| formula | space group | method | plasma frequency [eV] | rms Fermi velocity [×10⁵ m/s] | resistivity times mean free path [×10⁻¹⁶ Ω m²] | lowest plasma frequency [eV] | highest plasma frequency [eV] | resistivity times mean free path along best axis [×10⁻¹⁶ Ω m²] |
|---|---|---|---|---|---|---|---|---|
| CuAgSn | #71 | r2SCAN | 6.95 | 9.60 | 10.5 | 6.67 | 7.46 | 8.98 |
| vulcanite CuTe | Pmmn | r2SCAN+rVV10 | 5.26 | 8.17 | 15.9 | 1.20 | 7.65 | 9.00 |
| FeBON | #129 | r2SCAN | 1.54 | 2.88 | 64.0 | 0.36 | 1.87 | 43.3 |
| TaCoRu₂ | #123 | r2SCAN | 5.29 | 4.01 | 7.73 | 5.02 | 5.79 | 6.32 |